PdAgSn4(1 0 1) surface in #123, 3.8 Å film by HSE → computed band gap 0.0 eV
InNbPt2 in #123 by HSE (remark: doubtful: it includes the strain energy of another functional's geometry) → formation energy -0.6 eV per atom
CaSe2O5 in #61, carbon atom occupying an oxygen lattice site (CO), site 8c at 0.21 0.21 0.01 by DD-RSH-CAM (remark: further charges may be stable) → transition level above valence band (+4/+3) 2.13 eV, transition level below conduction band (+4/+3) 4.45 eV, transition level above valence band (+3/+2) 2.26 eV, transition level below conduction band (+3/+2) 4.32 eV, transition level above valence band (+2/+1) 2.44 eV, transition level below conduction band (+2/+1) 4.14 eV
BaCa2Sb2 in #164 by r2SCAN+rVV10 → energy above hull 0.0 meV/atom, cohesive energy 3.73 eV/atom, density 3.98 g/cm³, formation energy with spin-orbit coupling -1.282 eV/atom
VF4 in #12 by r2SCAN+U+rVV10 → hole mass (along b) 2.8 m_e
MgRhTeO6 in #163 by r²SCAN → sizes of spin moments (with spin-orbit coupling, Rh) 0.44 μB, net spin moment (with spin-orbit coupling) 0.98 μB per formula unit
Li4FePo3O12 in #3 by r²SCAN → energy above hull 122 meV/atom, cohesive energy 3.87 eV/atom, density 6.32 g/cm³
Ca2La3Si3O13 in #176 by r²SCAN → field gradient Vzz (Ca) -3.59 ×10²¹ V/m², field gradient's asymmetry (Ca) 0.00, quadrupole coupling size (Ca) 3.54 MHz, highest NQR line (Ca) 0.758 MHz, field gradient Vzz (La) -14.5 ×10²¹ V/m², field gradient's asymmetry (La) 0.09